Calculated properties

Q: What does DFT (PBEsol) give for NaTeAsO5 [P-1]?
A: The volume of the conventional unit cell (16 atoms) is 233.8 Å³.